Computed values

BaSrPt2 (space group Amm2) by r²SCAN -> computed band gap with SOC 0.00 eV
Ta-W-Nb compound TaW5Nb (space group Fmm2, no. 42) by GAM -> volume 16 Å³ per atom
Al5InAs3Sb3 (space group P3m1, no. 156), -1.5% biaxial strain in the (11-20) plane, other dimensions held by PBEsol -> E_strain 5.515 meV per atom, avg. in-plane stress (+ = tension) -2.263 GPa
I4/m Ti4O5(001) on R-3m PtCoO2(01-12) by r2SCAN+rVV10 -> ideal work of separation (W_sep) 2.95 J/m2, closest atomic contact across the interface 1.95 Å, work function difference (film minus the substrate) -2.87 eV
Sn2Mn2Ni3Na2O10 (space group P-1, no. 2) by PBE0 -> computed bandgap 4.0 eV
CdRbCsSiSe4 (space group I222, no. 23) by r2SCAN+rVV10 -> volume 30 Å³ per atom
cesium potassium copper phosphide (CsK2Cu3P2) (space group R-3m, no. 166) by HSE06 -> computed bandgap 1.9 eV
iron titanium silicide (FeTi2Si2) (space group P4/mbm, no. 127) by PBEsol -> heat of formation -0.8 eV per atom
Ni-Rh-Pt compound Ni14RhPt (space group Amm2, no. 38) by r²SCAN -> magnetic moment per atom 0.7 μ_B/atom
hafnium zinc tin nitride (Hf4ZnSnN2) (space group P-6m2, no. 187) by r²SCAN -> hyperbolic window width 0.00 eV, mean imaginary part of the interband dielectric function from 800 to 2500 nm 38
cesium nickel iridium bromide (CsNiIrBr6) (space group P312, no. 149) by r2SCAN+U+rVV10 -> electron DOS mass m_de 10 m_e, effective density of states for electrons at T = 300 K 8.3e+20 cm⁻³, CB1–CB2 separation within the CBM spin channel 0.00 eV, opposite-spin CB edge relative to the overall CB minimum 0.23 eV, valence-band hole effective mass 7.9 m_e, DOS effective mass m*_DOS (holes) 9.4 m_e
GeAs4Se7 (space group P-3m1, no. 164) by GW (G₀W₀@r2SCAN) -> computed direct gap E_g^dir 0.68 eV, renormalisation factor Z at the valence-band maximum 0.76, quasiparticle residue at the bottom of the conduction band 0.76, computed band gap with SOC 0.61 eV, computed spin-orbit-corrected direct band-gap energy 0.63 eV
MgCu2P4 (space group Fddd) by r²SCAN -> K/μ 2.05, longitudinal wave velocity 6.19 km s⁻¹, transverse wave speed c_T 3.36 km s⁻¹, mean acoustic wave velocity 3.75 km s⁻¹, Θ_D 438 K, minimum lattice contribution to the thermal conductivity 1.1 W m⁻¹ K⁻¹
Na2SrSiS3Se (space group Cm, no. 8) by r2SCAN0+SOC -> computed bandgap 5.0 eV
La2NiRuB2N2 (space group P-4m2) by r²SCAN -> shear modulus of elasticity 72.3 GPa, Young modulus 190 GPa, Poisson's ratio σ 0.32, mass per unit volume 7.52 g cm⁻³, incompressibility K 173 GPa, universal anisotropic index 0.35
α-quartz GeO2 (space group P3121, no. 152), S_i diffusion, q = 0 by HSE06 -> migration barrier height along [0 0 1] 1.06 eV